HSE predicts that P vacancy in luzonite-type InGa3P4 (P-43m) (remark: further charges may be stable) has a trap level Et − Ev (−/3−) of 1.75 eV and a trap depth Ec − Et (−/3−) of 0.30 eV. DD-RSH-CAM predicts that an O self-interstitial in R-Nb2O5 (remark: further charges may be stable) has a trap level Et − Ev (4+/3+) of 0.51 eV, a trap depth Ec − Et (4+/3+) of 4.52 eV, a trap level Et − Ev (3+/0) of 1.91 eV, a trap depth Ec − Et (3+/0) of 3.12 eV, a trap level Et − Ev (0/2−) of 3.08 eV and a trap depth Ec − Et (0/2−) of 1.95 eV. r2SCAN with HSE06 band edges gives interstitial Mo in cubic Sc2O3 (Ia-3) (remark: further charges may be stable) a trap level Et − Ev (+/0) of 4.12 eV and a donor ionization energy (+/0) of 1.58 eV. r2SCAN with HSE06 band edges predicts that Li at the Zn position in orthorhombic ZnMgS2 (Pmc2_1) has an acceptor ionization energy (0/−) of 0.78 eV and a trap depth Ec − Et (0/−) of 3.10 eV. HSE predicts that the Pt-Se pair (Pt_Si–Se_Si) in Si has a trap level Et − Ev (2+/+) of 0.31 eV, a trap depth Ec − Et (2+/+) of 0.83 eV, a trap level Et − Ev (+/0) of 0.70 eV and a donor ionization energy (+/0) of 0.44 eV. HSE predicts that a N self-interstitial in monoclinic NbSr2N3 (C2/c) (remark: further charges may be stable) has a trap level Et − Ev (−/3−) of 3.25 eV and a trap depth Ec − Et (−/3−) of 0.11 eV. r2SCAN with HSE06 band edges predicts that F at the Se position in rhombohedral Zn5Se4S (R3m) (Wyck. 3a, frac. coords. 0 0 0.15) has a trap level Et − Ev (+/−) of 1.90 eV and a trap depth Ec − Et (+/−) of 0.56 eV. HSE predicts that F at the S position in hexagonal AgDy3GeS7 (P6_3) (6c (0.11, 0.28, 0.94)) (remark: 4f levels left out) has a trap level Et − Ev (+/0) of 2.26 eV, a donor ionization energy (+/0) of 0.67 eV, an acceptor ionization energy (0/−) of 2.33 eV and a trap depth Ec − Et (0/−) of 0.59 eV.